Calculated properties

r²SCAN predicts that hexagonal La6AuAl2 (P-62m, No. 189) has a formation energy per atom of -0.4 eV per atom.

PET-OMat-S (machine-learned potential) gives Ca2IrPdZn (Imm2) a formation energy per atom of -0.6 eV per atom.

GGA-PBEsol gives monoclinic Ba5BiPO2 (Cm, No. 8) a formation energy per atom of -1.7 eV per atom.

GGA-PBEsol predicts that trigonal MgZn5S3Se3 (P3m1, No. 156) has a formation energy per atom of -0.8 eV per atom.

r2SCAN+U predicts that LaBi3Mn8O20 (Pm) has a formation energy per atom of -2.0 eV per atom.

r²SCAN predicts that NaGdSi2N4 (I-4) has a formation energy per atom of -1.3 eV per atom.

r2SCAN+rVV10 predicts that monoclinic C3H2KN5O5 (P21/c, No. 14) has a formation energy per atom of -0.4 eV per atom.

r²SCAN predicts that tetragonal YRuPdSi2 (I-4m2, No. 119) has a formation energy per atom of -1.0 eV per atom.

r2SCAN+U predicts that BiCuF6 (Fm-3m) has a formation energy per atom of -2.1 eV per atom.

r²SCAN predicts that a chemically disordered alloy of Nb1.524Mo0.476C (P-31m, No. 162) has a formation energy per atom of -0.5 eV per atom.

r2SCAN+rVV10 predicts that hexagonal Sr5P3F (P63/mcm, No. 193) has a formation energy per atom of -1.8 eV per atom.

r2SCAN+U predicts that α-sodium manganese dioxide (C2/m, No. 12) has a formation energy per atom of -2.0 eV per atom.

r²SCAN gives monoclinic Cs2Hf7O15 (C2/m, No. 12) a formation energy per atom of -3.5 eV per atom.

r²SCAN predicts that monoclinic MgPd4Pt2 (C2/m, No. 12) has a formation energy per atom of -0.3 eV per atom.

r²SCAN predicts that cubic ordered Ta0.125Nb0.875Mn2Sn (F-43m, No. 216) has a formation energy per atom of -0.1 eV per atom.

r²SCAN gives tetragonal HfNi4P2 (P42/mnm, No. 136) a formation energy per atom of -0.8 eV per atom.

r2SCAN+rVV10 gives cubic HfFe4Au (F-43m, No. 216) a formation energy per atom of -0.2 eV per atom.

revTPSS gives Co3Al2Si3O12 garnet a formation energy per atom of -2.3 eV per atom.

r²SCAN predicts that monoclinic KSm(SO4)2·H2O (P21/c, No. 14) has a formation energy per atom of -2.0 eV per atom.

LDA gives monoclinic ordered CaS0.8Se0.2 (C2/m, No. 12) (remark: doubtful: it includes the strain energy of another functional's geometry) a formation energy per atom of -2.4 eV per atom.

r2SCAN+U gives tetragonal CoF3 (cobalt trifluoride) (I4/mcm, No. 140) a formation energy per atom of -2.1 eV per atom. Experimentally, CoF3 (R-3c) has a formation enthalpy of -187 kcal/mol, or -2.03 eV/atom (single crystal, 298 K).

r2SCAN+rVV10 gives tetragonal Ag6MgS4 (P42/nmc, No. 137) a formation energy per atom of -0.3 eV per atom.

r²SCAN predicts that orthorhombic Sr3Mg4Au4 (Immm, No. 71) has a formation energy per atom of -0.6 eV per atom.

r²SCAN gives In7NAs6 (R3m) a formation energy per atom of -0.2 eV per atom.